According to MACE-MPA-0 (machine-learned potential), RuLi2O3 (Immm) has a cell volume V of 109.4 Å³ and a number of atoms in the cell of 12.
At the LDA level, CoPdMn2 (Pmmm) (remark: not the ground state) shows a cell volume V of 46.59 Å³ and a number of formula units Z of 1.
According to PBEsol, Ga3Co2Ir (P4/mmm) has a cell volume V (Z = 1) of 73.53 Å³.
According to LDA, Pb2OS (P-4m2) has a cell volume V (Z = 1) of 86.06 Å³.
According to PBE, Ga3AlH12 (R-3m) (remark: doubtful) has a cell volume V (hexagonal axes) of 595.6 Å³ and a number of formula units Z of 3.
At the r²SCAN+D3(BJ) level, Al2Ca2Se5 (P-3m1) shows a cell volume V of 230.6 Å³ and a number of atoms in the cell of 9.
According to r²SCAN, In2TiZr9 (Pmmm) has a cell volume V of 269.5 Å³ and a number of atoms in the cell of 12.
At the PET-OMAD-S+D3(BJ) (machine-learned potential) level, BaSeWO6 (P3) shows a cell volume V of 136.0 Å³ and a number of formula units Z of 1.
At the r²SCAN level, Al4Cu3Ru (Cmmm) shows a cell volume V of 207.6 Å³ and a number of formula units Z of 2.
At the r²SCAN level, NbZrHf4Sc2N8 (P4/mmm) shows a cell volume V (16 atoms) of 183.0 Å³.
At the PBE level, Dy3O4I (Cmcm) shows a cell volume V of 579.8 Å³, a number of atoms in the cell of 32 and a volume per atom of 18.12 Å³.
According to r²SCAN, Li2Y3CuSn3 (Amm2) has a cell volume V (Z = 2) of 413.1 Å³ and a volume per atom of 22.95 Å³.
At the PBEsol level, In7As3Sb4 (Cm) shows a cell volume V (28 atoms) of 888.5 Å³.
According to PBEsol, PbNi3 (Pm-3m) has a cell volume V (Z = 1) of 52.66 Å³ and a volume per atom of 13.17 Å³.
At the r²SCAN level, AuMgSc (P-62m) shows a cell volume V of 180.7 Å³, a number of formula units Z of 3 and a volume per atom of 20.08 Å³.
At the SevenNet-l3i5+D3(BJ) (machine-learned potential) level, Mg4Cd3S4Se3 (R3m) shows a cell volume V (hexagonal axes) of 1051 Å³ and a number of atoms in the cell of 42.
According to LDA, In2AsSb (P-4m2) has a cell volume V (4 atoms) of 122.5 Å³.
At the r²SCAN level, PuNi (Cmcm) shows a cell volume V of 156.9 Å³, a number of atoms in the cell of 8 and a volume per atom of 19.61 Å³.
According to HSE06, SnSc2YC (P4/mmm) has a cell volume V (Z = 1) of 100.2 Å³.
At the r²SCAN level, Pb6Rh3Ba (Cmcm) shows a cell volume V (Z = 4) of 1031 Å³.
According to r²SCAN+rVV10, Cu5Au4Ni (P4/mmm) has a cell volume V of 135.8 Å³ and a number of formula units Z of 1.
According to PBEsol, Sn13C (Imm2) has a cell volume V of 880.8 Å³ and a number of formula units Z of 2.
According to r²SCAN0, AgGaSe2 (C2) has a cell volume V of 196.9 Å³ and a number of atoms in the cell of 8.
According to PBEsol, Cd4BeS2Te3 (Cm) has a cell volume V (Z = 2) of 556.1 Å³.